SnCu2SrSe4 (Ama2) by DFT-PBE -> unit cell volume (32 atoms) 825.2 Å³
Ni2FeO5B (Pbam) by r2SCAN+U -> unit cell volume (36 atoms) 339.5 Å³
GaNi2Al (Fm-3m) by DFT-r2SCAN -> unit cell volume 188.8 Å³, number of formula units Z 4
CdSiN2 (P3m1) by PBE+D3(BJ) -> unit cell volume (Z = 1) 48.54 Å³
α′-InAg3 (Pm-3m) by DFT-HSE06 -> unit cell volume (Z = 1) 74.63 Å³
NiK2As2 (Cmcm) by r2SCAN+rVV10 -> unit cell volume 513.0 Å³, number of formula units Z 4
NbHf5N6 (C2/m) by DFT-r2SCAN -> volume of the unit cell 275.5 Å³, number of formula units Z 2
Cd2SeTe (R-3m) by SevenNet-l3i5 (machine-learned potential) -> unit cell volume (hexagonal axes, 12 atoms) 313.9 Å³
Th2As3S (P2_1/m) by DFT-r2SCAN -> volume of the conventional unit cell 281.4 Å³, number of formula units Z 2
AlLa (Pm-3m) by DFT-r2SCAN -> volume of the unit cell (2 atoms) 55.40 Å³
Sc4Sb3Te (Cmmm) by r2SCAN+rVV10 -> conventional cell volume (Z = 2) 402.1 Å³, volume per atom 25.13 Å³
In3Cu3Se4Br4 (P-4) by r2SCAN+rVV10 -> volume of the unit cell 373.1 Å³, number of formula units Z 1, volume per atom 26.65 Å³